Computed values

| formula | space group | system | theory | remark | γ_surf [J/m2] |
|---|---|---|---|---|---|
| AlPdSc2 (331) | Fm-3m | - | r2SCAN meta-GGA | - | 1.34 |
| YRh2Bi2 | Pmmn | (010) surface, 4.7 Å film | GGA-PBEsol | - | 0.82 |
| sillenite-type Bi12GeO20 (110) | - | - | r2SCAN meta-GGA | - | 0.56 |
| C3TaV5 (021) | C2/m | - | r2SCAN meta-GGA | - | 3.06 |
| As2CuRhY2 (120) | Pmmn | - | r2SCAN meta-GGA | - | 1.20 |
| F7PSi (201) | P2_13 | - | r2SCAN+rVV10 | - | 0.12 |
| HfO6Si2 (110) | C2/c | terminated by O over HfO | r2SCAN meta-GGA | - | 1.03 |
| Au2Ca3Ga4 (001) | C2/m | terminated by CaGa over Au | r2SCAN meta-GGA | - | 0.89 |
| CeRu2P2 | I4/mmm | (101) surface, ending in P over Ru | r2SCAN meta-GGA | - | 1.44 |
| Al3LaO6 (10-1) | C2/c | terminated by Al over 2 O | r2SCAN meta-GGA | - | 0.90 |
| Ca3Al2O6 (C3A) | R-3 | (01-12) slab | r2SCAN meta-GGA | - | 1.20 |
| KLiO | Cmce | (110) surface, 12.8 Å film | GAM | doubtful: it includes the strain energy of another functional's geometry | 0.36 |
| BaO4Pd2 (110) | I4_1/a | - | r2SCAN meta-GGA | - | 1.06 |
| SeS (selenium monosulfide) | Fddd | (133) slab, terminated by SeS over SeS and SeS | r2SCAN+rVV10 | - | 0.05 |
| As8MgO32Sr3Zr4 (11-1) | Cm | - | GGA-PBEsol | perhaps lowered by a distortion | 0.78 |
| MgRu2Sc3 (100) | P4/mmm | terminated by a half-occupied layer of Sc over MgRu2 | r2SCAN meta-GGA | - | 1.66 |
| BrK3O (100) | P4/mbm | thickness t = 18.2 Å | DFT-LDA | doubtful: it includes the strain energy of another functional's geometry | 0.32 |
| Ag2S (silver(I) sulfide) | Cmcm | (021) slab | r2SCAN meta-GGA | perhaps lowered by a distortion | 0.31 |
| Al8In10P20SiZn (-212) | P1 | - | r2SCAN+rVV10 | - | 0.99 |
| AgGaSe3Zn (100) | Cm | - | r2SCAN meta-GGA | may be polar | 0.48 |
| NdGaO3 (NGO) | Pnma | (121) slab | r2SCAN meta-GGA | - | 1.34 |
| Ba3Cl4F4Pb (103) | P4mm | - | r2SCAN+rVV10 | perhaps lowered by a distortion | 0.54 |
| Ge3Sn2Te5 (11-20) | R3m | - | r2SCAN+rVV10 | - | 0.44 |
| InRh2S4 | Fd-3m | (311) surface | r2SCAN meta-GGA | - | 0.69 |